Calculated properties

MACE-MPA-0 (machine-learned potential) gives Au2 Ge2 Y1 Zr1 (No. 156) a unit cell volume (6 atoms) of 121.2 Å³ and a volume per atom of 20.20 Å³.
r2SCAN+U gives Cu1 Mg6 O8 Zn1 (No. 123) a unit cell volume of 149.8 Å³, a number of formula units Z of 1 and a volume per atom of 9.360 Å³.
DFT (r2SCAN) gives Ge1 O5 Zn3 (No. 14) a unit cell volume of 469.4 Å³, a number of formula units Z of 4 and a volume per atom of 13.04 Å³.
DFT (r2SCAN) gives Ag1 Co3 Ru3 (No. 160) (remark: doubtful) a unit cell volume (hexagonal axes) of 278.1 Å³ and a number of atoms in the cell of 21.
hybrid DFT (HSE06) predicts that As1 O2 Ti3 (No. 164) has a unit cell volume of 70.38 Å³, a number of formula units Z of 1 and a volume per atom of 11.73 Å³.
PET-OMat-S (machine-learned potential) predicts that Co8 Ge1 Si2 V1 (No. 6) has a unit cell volume (Z = 1) of 132.1 Å³.
DFT (r2SCAN) predicts that Si2N2O (Cmc21) has a unit cell volume of 237.3 Å³, a number of formula units Z of 4 and a volume per atom of 11.87 Å³.
hybrid DFT (HSE06) gives CrP2 (chromium diphosphide) (No. 194) a unit cell volume (6 atoms) of 83.22 Å³.
PET-OMat-S (machine-learned potential) predicts that vacancy-ordered double perovskite cesium hexabromoplatinate has a unit cell volume (Z = 4) of 1351 Å³.
r2SCAN+rVV10 predicts that B2 iron rhodium has a unit cell volume (2 atoms) of 26.52 Å³.
hybrid DFT (HSE06) predicts that Co1 H6 Li1 Na2 (No. 164) has a unit cell volume (Z = 1) of 104.8 Å³.
hybrid DFT (HSE06) predicts that ThCr2Si2-type LaPd2As2 has a unit cell volume of 194.1 Å³ and a number of formula units Z of 2.
DFT (r2SCAN) predicts that Be1 Mg1 S2 (No. 122) has a unit cell volume (16 atoms) of 290.4 Å³.
DFT (r2SCAN) predicts that Ag1 Li1 O1 (No. 139) has a unit cell volume of 316.3 Å³, a number of formula units Z of 8 and a volume per atom of 13.18 Å³.
DFT (r2SCAN) gives Heusler Co2MnSn a unit cell volume of 210.7 Å³, a number of formula units Z of 4 and a volume per atom of 13.17 Å³.
DFT (PBE) predicts that C1 Ge1 Si2 (No. 25) has a unit cell volume of 63.26 Å³ and a number of formula units Z of 1.